According to r²SCAN, V4GeSiN2 (P-6m2) has an ε$_2$ at 0.5 eV excluding the intraband (Drude) term of 99, an ε$_2$ at 0.75 eV excluding the intraband (Drude) term of 63, an ε$_2$ at 1 eV excluding the intraband (Drude) term of 52, an ε$_2$ at 1.25 eV excluding the intraband (Drude) term of 55, an ε$_2$ at 1.5 eV excluding the intraband (Drude) term of 28 and an ε$_2$ at 2 eV excluding the intraband (Drude) term of 15.

According to r²SCAN, HfV2 (I4/mmm) has an ε$_2$ at 0.5 eV excluding the intraband (Drude) term of 50, an ε$_2$ at 0.75 eV excluding the intraband (Drude) term of 39, an ε$_2$ at 1 eV excluding the intraband (Drude) term of 32, an ε$_2$ at 1.25 eV excluding the intraband (Drude) term of 25, an ε$_2$ at 1.5 eV excluding the intraband (Drude) term of 20 and an ε$_2$ at 2 eV excluding the intraband (Drude) term of 20.

At the r²SCAN level, tetragonal Sc$_2$TiNi$_9$ (P4/mmm) shows an ε$_2$ at 0.5 eV excluding the intraband (Drude) term of 17, an ε$_2$ at 0.75 eV excluding the intraband (Drude) term of 17, an ε$_2$ at 1 eV excluding the intraband (Drude) term of 25, an ε$_2$ at 1.25 eV excluding the intraband (Drude) term of 27, an ε$_2$ at 1.5 eV excluding the intraband (Drude) term of 40 and an ε$_2$ at 2 eV excluding the intraband (Drude) term of 46.

At the r²SCAN level, hexagonal Y$_2$Fe$_3$Ru (P6$_3$/mmc) shows an ε$_2$ at 3 eV excluding the intraband (Drude) term of 16 and an ε$_2$ at 5 eV excluding the intraband (Drude) term of 5.7.